Simulation summary

When zircon-type tantalum borate (temperature: 300, grain: 1000) is calculated with DFT-r2SCAN, the LTC in the direction of easiest heat flow at 300 K from the phonon Boltzmann equation at the r2SCAN level is 52.11 W/(m K), the isotope-pure κph at T = 300 K, averaged over directions (BTE, r2SCAN) is 46.30 W/(m K), the r2SCAN BTE 4ph share of heat-carrying phonon scattering at T = 300 K is 2.2 %, the Λ50 at 300 K (phonon BTE, r2SCAN) is 188.1 nm, the κL along a at 300 K (BTE, r2SCAN) is 43.16 W/(m K) and the lattice thermal cond. κ_latt ∥ b (T = 300 K, r2SCAN, Boltzmann eq.) is 43.16 W/(m K).

We ran GW (G0W0 from r2SCAN) on Ca2BiO2(AsO4) (Cmc21) and found that its calculated smallest direct gap is 5.44 eV, its Z factor at the valence band edge is 0.79, its spectral weight of the quasiparticle peak at the CBM is 0.84, its calculated Eg (with SOC) is 5.04 eV and its calculated minimum vertical band gap in the presence of SOC is 5.05 eV.

We ran r2SCAN+rVV10 on the orthorhombic ScAlN2(010) [wurtzite (10-10)]/InSe(0001) [P-6m2] interface and found that its W_sep is 0.575 J/m^2, its shortest interatomic distance across the interface is 3.09 Å and its interfacial dipole is -0.609 eV.

We ran DFT-PBEsol on Pd substituting for Rh in Sr3SmRhO6 (R-3c) (1 in 4) and found that its total spin moment ms of the cell is 21 μ_B and its maximum local spin moment is 5.033 μ_B.